DFT results

With r²SCAN+rVV10, we obtain for the thallium lead neptunium bromide TlPb₂NpBr₈ (space group P2/m, monoclinic) a total magnetic moment per atom of 0.33 Bohr magnetons per atom.
With r²SCAN, we obtain for Rb₂Ga₂O(BO₃)₂ (space group P2₁/c, monoclinic) a distance to the convex hull of 0.0 meV atom⁻¹, a cohesive energy per atom of 5.36 eV atom⁻¹ and a crystallographic density Dx of 3.73 g cm⁻³.